Calculated properties

With r²SCAN, we obtain for a (001) slab of C2GaS4Zr4 (space group P2/m, #10) a surface energy per unit area of 0.19 J/m^2.
Calculations on C8H20Cl4N2Pb (space group P21/c) with r2SCAN+rVV10 yield an average QTAIM charge of N of -1.15 e, an average QTAIM charge of H of 0.17 e, an average QTAIM charge of Pb of 1.32 e, an average QTAIM charge of C of 0.07 e and an average QTAIM charge of Cl of -0.73 e.
With GGA-PBEsol, we obtain for Co4FeMn3 (space group I4/mmm, #139) (remark: doubtful) a calculated band-gap energy of 0.00 eV.
Calculations on As3Ca2Ni4Sn (space group P-4m2, #115) with r²SCAN yield an average QTAIM charge of Ca of 1.41 e, an average QTAIM charge of Ni of -0.22 e, an average QTAIM charge of Sn of 0.22 e and an average QTAIM charge of As of -0.71 e.
Calculations on UPdAl (space group P-62m) with SevenNet-0 (machine-learned potential) yield a K_0 of 100 GPa.
Calculations on p-type transport in SrY2O4 (strontium yttrate) (space group Fd-3m, #227) with r2SCAN with spin–orbit coupling yield a peak τ-scaled power factor σS²/τ at 300 K of 35 ×10¹⁰ W/(m K² s), a peak τ-scaled power factor σS²/τ at 600 K of 49 ×10¹⁰ W/(m K² s) and a peak τ-scaled power factor σS²/τ at 900 K of 50 ×10¹⁰ W/(m K² s).
With GAM, we obtain for IrKO2 (space group P-3m1, #164) a Debye temperature from elastic constants of 339.1 K.
Calculations on BCuO5Pa (space group C2/c, #15) with r²SCAN yield an energy separation to the next valence band of the same spin of 0.00 eV.